First-principles data

According to DFT (r2SCAN), TaMn2B4 [Immm] has a total spin moment per formula unit of 4.66 μB.
At the AM05 level, L21 MnCo₂Al shows a net magnetic moment per formula unit of 4.01 μB.
At the DFT (r2SCAN) level, Fr4Pa3O10 [I4/mmm] shows a total magnetic moment per formula unit of 0.00 μB.
According to DFT (r2SCAN), Ba₅In₃HfTa₃O₁₈ [P1, no. 1] has a magnetic moment of 0.00 μB/formula unit.
At the DFT (r2SCAN) level, V2Re2NiBe7 [P-3m1] shows a total magnetic moment of 0.00 μB per formula unit.
At the SOGGA level, Zn3PrBi2 [P-3m1] (remark: another spin order may be lower) shows a total spin moment of 2.53 μB per formula unit.
At the mTASK level, Eu₂H₃F [P3̄m1, no. 164] (remark: another spin order may be lower) shows a total magnetic moment of 14.00 μB/formula unit.
According to r²SCAN+D4, BiAuTe₃Cl [P3̄m1, no. 164] has a net magnetic moment per formula unit of 0.00 μB.
According to DFT (PBE), RuCo [P3m1] (remark: another spin order may be lower) has a total spin moment per formula unit of 1.10 μB.
According to DFT (r2SCAN), Ba₃Sr₃Ge₄ [Amm2, no. 38] has a total spin moment of 0.00 μB/formula unit.
At the DFT (PBE) level, 2H-copper(I) ferrite [P6₃/mmc, no. 194] shows a magnetic moment per formula unit of 0.00 μB.
According to DFT (r2SCAN), GdCu₂O₄ [I4₁/a, no. 88] (remark: other calculations of this phase find no net moment) has a total magnetic moment of 8.00 μB/formula unit.
According to PBE+U, Cs₄Mn₃HgF₁₂ [R3̄m, no. 166] (remark: another spin order may be lower) has a total spin moment per formula unit of 5.0 μB.
According to DFT (r2SCAN), SrIn(PO₄)₂ [C2/m, no. 12] has a magnetic moment of 1.00 μB per formula unit.
According to DFT (r2SCAN), Ni₈RhSe₈ [Fm3̄m, no. 225] has a net moment of 2.45 μB per formula unit.
At the DFT (r2SCAN) level, Tl₂BiInS₄ [R3̄m, no. 166] shows a magnetic moment of 0.00 μB/formula unit.